According to r2SCAN, TiTaRh (Cmcm) has a width of the energy range where the principal components of Re ε differ in sign of 0.00 eV and an average interband ε₂ between 800 and 2500 nm of 50. At the r2SCAN level, Sn-119 Moessbauer spectrometry of LaNi₅Sn₂ (Immm) shows a Sn Mössbauer shift δ (w.r.t. CaSnO₃ or SnO₂) of 1.70 mm/s, a quadrupole splitting ΔE_Q of Sn of 1.10 mm/s, a zz component of the Sn electric-field-gradient tensor in its principal axis system of -13.1 ×10²¹ V/m² and an EFG asymmetry (Sn) of 0.30.